{"formula": "Mo2Si4O7(PO4)4", "sg": "P-1", "case": "temp. 300 K", "xc": "r2SCAN+U", "third-order anharmonic force in classically sampled thermal configurations as a percent of the harmonic force": 13}
{"formula": "Na4Sc3VO8", "sg": "R-3m", "xc": "r2SCAN+U", "E_hull [meV/atom]": 12, "ρ [g/cc]": 3.71}
{"formula": "AgZn2GaS4", "sg": "I-42m", "xc": "GGA-PBEsol", "calculated direct gap E_g,dir [eV]": 1.465}
{"formula": "Lu4AuCu2Ga", "sg": "R-3m", "xc": "r2SCAN+SOC", "calculated VBM–CBM gap [eV]": 0.0}
{"formula": "YCo2SiP", "sg": "I4mm", "case": "iron incorporated on the cobalt sublattice, sublattice concentration 1/10", "xc": "r2SCAN meta-GGA", "remark": "doubtful: it includes the strain energy of another functional's geometry", "substitution energy E_sub [eV]": 0.5}
{"formula": "SbP5O15", "sg": "P21/m", "xc": "r2SCAN+rVV10 shifted to the HSE06 gap", "E_onset (direct absorption, α = 1/μm) [eV]": 3.81, "calculated offset of the absorption onset above the band gap [eV]": 1.10, "E_onset (direct absorption, α = 10/μm) [eV]": 7.07, "direct absorption coefficient at 589 nm [per μm]": 0.00, "maximum theoretical PV efficiency for a 0.5-micrometer-thick absorber (direct absorption only) [%]": 0.9}
{"formula": "C15 SrPt2", "xc": "the RPA on formation and cohesion (on r2SCAN's orbitals)", "RPA cohesive energy [eV per atom]": 5.12, "compound formation energy from RPA total energies [eV per atom]": -0.894}
{"formula": "MgSe2O5", "sg": "Pbcn", "case": "lithium interstitial defect, at the chemical potential limit most favorable to the defect", "xc": "r2SCAN with HSE06 band edges", "remark": "further charges may be stable", "E_form at the VBM (q = +1) [eV]": -0.67, "E_form at the VBM (q = 0) [eV]": 2.19}